r²SCAN gives OsFeSc₄CsTe₂ [Cmmm, orthorhombic] (remark: the magnetic order is undecided) a total magnetic moment per formula unit of 0.00 Bohr magnetons.
r²SCAN gives FeVAs₂ [Pmc2₁, orthorhombic] a total magnetic moment of 0.00 μB/formula unit.
r²SCAN predicts that HgAgKS₂ [I4̄m2, tetragonal] has a total spin moment of 0.00 μB/formula unit.
r²SCAN predicts that Ba₃Sb₂ (tribarium diantimonide) [P3̄m1, trigonal] has a total magnetic moment per formula unit of 0.00 Bohr magnetons.
GGA-PBEsol gives GdAuIn [P-62m] (remark: other calculations of this phase find no net moment) a total spin moment of 7.12 μB per formula unit.
MS-PBEl predicts that MnW₂Te₄Se₂ [P3m1, trigonal] (remark: not the ground state) has a total spin moment of 3.00 μB per formula unit.
optB86b-vdW gives HgPbF₄ [Pmc2₁, orthorhombic] a net moment per formula unit of 0.00 μB.
r²SCAN gives Heusler Ni₂MgSb a net magnetic moment of 0.00 μB per formula unit.